Formula & Symmetry & Theory & ΔH$_{mix}$ relative to LaSnO$_2$Br (Fmm2) and BiSnO$_2$Br (Fmm2) [meV per atom] \\
\hline
La2BiSn3O6Br3 & Cm & HSE06 hybrid DFT & -6.352 \\